formula, functional, remark, n-type barrier height [eV], p-type barrier height [eV], lab value
Bi/AlP(001), r2SCAN with HSE06 band edges, this method failed a lab check: a barrier's change between two contacts on one III–V crystal; this method failed a lab check: a barrier's change between two nitrides or other such compounds on Si or Ge, 0.49, 1.76, -
Ag/GaN(10-10), r2SCAN with HSE06 band edges, this method failed its lab check, 1.26, 1.89, "Ag on GaN: Schottky barrier for electrons = 0.89 eV ((0001) face, n-type, laterally homogeneous barrier, extrapolated to ideality factor near 1, current-voltage)"
I4/mmm TiAl3(112)/Cc Ga2S3(010) stack, r2SCAN+rVV10 with HSE06 band edges, this method failed a lab check: a barrier's change between two metals on one substrate, 1.33, 1.65, -
MoIr on ZnO(10-10), r2SCAN with HSE06 band edges, this method failed its lab check, 0.01, 2.49, -
Pm-3m LaMg(110) on F-43m ZnS(110), r2SCAN+rVV10 with HSE06 band edges, this method failed a lab check: a barrier's change between two metals on one substrate, 0.97, 2.43, -
Cr on InP(001), r2SCAN with HSE06 band edges, this method failed a lab check: a barrier's change between two contacts on one III–V crystal; this method failed a lab check: a barrier's change between two nitrides or other such compounds on Si or Ge, 0.376, 0.960, "Cr on InP: Schottky barrier for electrons = 0.45 eV (single crystal, (110) face, n-type, clean UHV-cleaved surface, I-V)"
Pd2Ge on CdTe(110), r2SCAN with HSE06 band edges, this method failed a lab check: a barrier's change between two contacts on one III–V crystal; this method failed a lab check: a barrier's change between two nitrides or other such compounds on Si or Ge, 0.31, 0.94, -
TiN(110)–1L-SnS2 interface, r2SCAN+rVV10 with HSE06 band edges, "the sheet didn't stay whole; this method failed a lab check: a barrier's change between two contacts, against spectra", 0.407, 2.056, -